DFT results

Zr3NbN4 (space group R-3m) | r²SCAN | volume of the conventional unit cell (hexagonal axes, 24 atoms) 280.8 Å³ | volume per atom 11.70 Å³
CuAg2SbTe4 (space group Cmmm) | MS0 | volume of the unit cell (Z = 2) 383.8 Å³
Li2MgSiSe4 (space group I-4) | HSE06 | cell volume V (Z = 2) 382.6 Å³
La3RhS2 (space group I4/mmm) | GGA-PBEsol | volume of the unit cell 298.3 Å³ | number of atoms in the cell 12
BiAs3Se2Te4 (space group Imm2) | GGA-PBEsol | volume of the unit cell (20 atoms) 521.2 Å³
InGaO3 (space group R32) | MACE-MPA-0+D3(BJ) (machine-learned potential) | cell volume (hexagonal axes) 340.5 Å³ | number of atoms in the cell 30
RbScCrF6 (space group P4mm) | r²SCAN+U | unit cell volume (9 atoms) 146.9 Å³ | volume per atom 16.32 Å³
Lu2Se3 (space group Fddd) | r²SCAN | unit cell volume 2164 Å³ | number of formula units Z 16
Li2SiS3 (space group P42/mnm) | r²SCAN | volume of the unit cell 488.4 Å³ | number of formula units Z 4
Li6Cd3In (space group P21/m) | r²SCAN | conventional cell volume 361.2 Å³ | number of formula units Z 2
C14H16Cu2N8S4 (space group P-1) | rVV10 | cell volume V (44 atoms) 480.1 Å³ | volume per atom 10.91 Å³
MgYCu2 (space group P63/mmc) | r²SCAN | unit-cell volume (8 atoms) 148.0 Å³ | volume per atom 18.50 Å³
InB2AlP4 (space group Amm2) | GGA-PBEsol | volume of the unit cell 530.8 Å³ | number of formula units Z 4 | volume per atom 16.59 Å³
CaRhBi3 (space group Amm2) | r²SCAN+rVV10 | unit cell volume (Z = 2) 273.4 Å³ | volume per atom 27.34 Å³
Ge2STe (space group Pm) | WC | conventional cell volume (4 atoms) 98.49 Å³
Mg7Tl (space group P-6m2) | MACE-MPA-0 (machine-learned potential) | volume of the conventional unit cell 185.2 Å³ | number of atoms in the cell 8
KLiMgTe2 (space group I-4m2) | r²SCAN | unit cell volume 311.3 Å³ | number of atoms in the cell 10
ScCo2Zr (space group Fm-3m) | GGA-PBEsol | volume of the unit cell (16 atoms) 241.9 Å³
CdZn4Se3Te2 (space group Cm) | GGA-PBEsol | unit cell volume 510.1 Å³ | number of atoms in the cell 20
InGaAl2O6 (space group R3) | revPBE | volume of the unit cell (hexagonal axes) 310.5 Å³ | number of formula units Z 3 | volume per atom 10.35 Å³
Al4P3As (space group Pmm2) | sX-LDA | unit cell volume 163.0 Å³ | number of formula units Z 1 | volume per atom 20.38 Å³
Hf3ZrCN3 (space group Pmm2) | GGA-PBEsol | unit cell volume (8 atoms) 93.83 Å³
SrCuMnGe2 (space group C2) | PET-OMat-S (machine-learned potential) (remark: not the ground state) | unit-cell volume (Z = 6) 581.2 Å³
FeCo4 (space group I4/m) | EAM (force field) | conventional cell volume (10 atoms) 111.9 Å³ | volume per atom 11.19 Å³